Calculated properties

| formula | symmetry | method | result |
|---|---|---|---|
| Ba3Pt2 | R-3m | r2SCAN+rVV10 | single-layer total magnetization 0.54 μB per formula unit; monolayer thickness excluding van der Waals radii 6.82 Å; relaxation strain of the exfoliated layer 0.7 %; bulk interlayer spacing 11.24 Å; minimum interatomic separation between neighbouring layers 5.01 Å |
| V2SeS3 | Pm | r2SCAN+rVV10 | single-layer total magnetization 2.04 μB per formula unit; monolayer thickness excluding van der Waals radii 3.02 Å; bulk interlayer spacing 5.82 Å; minimum interatomic separation between neighbouring layers 3.44 Å |
| Y2C | P-3m1 | r2SCAN+rVV10 | single-layer total magnetization 1.98 μB per formula unit; monolayer thickness excluding van der Waals radii 2.66 Å; relaxation strain of the exfoliated layer -0.4 %; bulk interlayer spacing 6.16 Å; minimum interatomic separation between neighbouring layers 4.05 Å |